First-principles data

Calculations on Ta2VSiC4 in P3m1 with HSE06 yield a volume of the unit cell (Z = 1) of 99.34 Å³ and a volume per atom of 12.42 Å³.
Calculations on tetragonal ordered W₀.₅Mo₀.₅Ru in P4/mmm with PBEsol yield a volume of the unit cell (4 atoms) of 57.67 Å³.
With SCAN, we obtain for B1 ClNa a volume of the unit cell of 176.4 Å³ and a number of atoms in the cell of 8.
With r2SCAN, we obtain for tetragonal FeLaRuSi₂ in I4̄m2 a volume of the unit cell of 173.5 Å³ and a number of formula units Z of 2.
With SevenNet-l3i5+D3(BJ) (machine-learned potential), we obtain for brookite O₂Ti a volume of the unit cell (24 atoms) of 259.9 Å³ and a volume per atom of 10.83 Å³.
With r2SCAN+D3(BJ)-ATM, we obtain for Sc3Ga5BAl3N12 in P31m a volume of the unit cell (24 atoms) of 270.1 Å³.
Calculations on IrCu8 in I4/mmm with GAM yield a volume of the unit cell of 229.7 Å³ and a number of atoms in the cell of 18.
With r2SCAN, we obtain for tetragonal PdZn₃ in I4/mmm a volume of the unit cell of 111.0 Å³ and a number of atoms in the cell of 8.
With HSE06, we obtain for orthorhombic MoZr₅ in Cmmm a volume of the unit cell of 263.1 Å³, a number of atoms in the cell of 12 and a volume per atom of 21.93 Å³.
With r2SCAN+D3(BJ), we obtain for kesterite Cu₂S₄SiZn a volume of the unit cell of 281.9 Å³ and a number of atoms in the cell of 16.
Calculations on orthorhombic CMo₃N₃Nb in Amm2 with PBEsol yield a volume of the unit cell of 162.2 Å³ and a number of formula units Z of 2.
Calculations on Ho2PdZn in P4/mmm with PBEsol yield a volume of the unit cell (Z = 1) of 84.74 Å³ and a volume per atom of 21.19 Å³.